[r2SCAN+rVV10 with HSE06 band edges] CsPrS2 [R-3m], Ho on Pr's site: unpaired electrons outside 4f shells (charge +2) = 0.00, unpaired electrons outside 4f shells (charge +1) = 1, unpaired electrons outside 4f shells (charge 0) = 0.00
[r2SCAN] monoclinic barium orthotitanate: mean on site force constant (Ba) = 96 N/m, mean on site force constant (Ti) = 600 N/m, mean on site force constant (O) = 168 N/m
[r2SCAN] ordered ScAuGe0.5Si0.5 [Pm]: energy of formation = -0.76 eV/atom
[r2SCAN] Nb3In [Pm-3n], -1% biaxial strain in the (110) plane: density = 8.743 g/cm³, mean distance to the nearest neighbour = 2.716 Å, shortest distance from Nb to its first shell of neighbours = 2.628 Å, longest distance from Nb to its first shell of neighbours = 3.344 Å, strain normal to the (110) plane = 1.913 %
[r2SCAN+rVV10] In3Te2Se2 [C2/m]: states at the Fermi level = 0.20 per eV per atom
[r2SCAN] ordered Sr0.5Ca0.5Sn3 [P-6m2]: colour CIELAB (L*) = 88, colour CIELAB (a*) = 1, colour CIELAB (b*) = 4, colour CIELAB (C*) = 4
[r2SCAN+U] NpPb2SrO6 [R3]: site moments (Np) = 1.08 μB
[HSE06] stannite-type InZn2CuSe4(110) surface, top layer CuInSe2, then Se, from the bulk band edges: surface electron affinity = 4.27 eV